Simulation summary

- Ca5(BO3)3F (space group Cm), O-on-F antisite defect (OF), in the growth that favours it most: r²SCAN with HSE06 band edges (remark: further charges may be stable) defect formation energy E^f for a mid-gap Fermi level -0.37 eV
- La3SbS6 (space group Cmc21), F replacing S (FS), site 8b at 0.16 0.02 0.29, in the growth that favours it most: r²SCAN+rVV10 with HSE06 band edges (remark: further charges may be stable) defect formation energy E^f for a mid-gap Fermi level 1.18 eV
- Mg2TeSe (space group P3m1), Br replacing Se (BrSe), in the growth that favours it most: r²SCAN+rVV10 with HSE06 band edges (remark: further charges may be stable) defect formation energy E^f for a mid-gap Fermi level 0.01 eV
- cobalt diphosphide (CoP2) (space group P21/c), P vacancy (VP), site 4e at 0.34 0.63 0.13, in the growth that favours it most: r²SCAN with HSE06 band edges defect formation energy E^f for a mid-gap Fermi level 2.48 eV
- zinc-blende GeSi, Ba replacing Ge (BaGe), in the growth that favours it most: r²SCAN with HSE06 band edges (remark: further charges may be stable) defect formation energy E^f for a mid-gap Fermi level 5.05 eV
- Ag2BeGeSe4 (space group I-4), F on Se's site, in the growth that favours it most: r²SCAN with HSE06 band edges defect formation energy E^f for a mid-gap Fermi level 1.97 eV
- cubic ceric oxide, Zn in an interstitial position (Zn_{i}), in the growth that favours it most: r²SCAN with HSE06 band edges (remark: further charges may be stable) defect formation energy E^f for a mid-gap Fermi level 0.59 eV
- Sr2Sn (space group Pnma), Li in an interstitial position (Li_{i}), in the growth that favours it most: r²SCAN with HSE06 band edges defect formation energy E^f for a mid-gap Fermi level 0.50 eV
- CdGa4As4Se (space group R3m), Se vacancy (VSe), in the growth that favours it most: r²SCAN with HSE06 band edges defect formation energy E^f for a mid-gap Fermi level 0.71 eV
- ScSbSe3 (space group R3m), Mg replacing Sc (MgSc), in the growth that favours it most: r²SCAN+rVV10 with HSE06 band edges defect formation energy E^f for a mid-gap Fermi level -0.20 eV
- AsP5 (space group Cm), As vacancy, in the growth that favours it most: r²SCAN+rVV10 with HSE06 band edges defect formation energy E^f for a mid-gap Fermi level 1.42 eV
- C19H9F6O3P (space group R-3c), H vacancy (VH), site 18e at 0.41 0 0.25, in equilibrium with the phases into which the crystal would decompose: r²SCAN+rVV10 with HSE06 band edges (remark: further charges may be stable) defect formation energy E^f for a mid-gap Fermi level 2.36 eV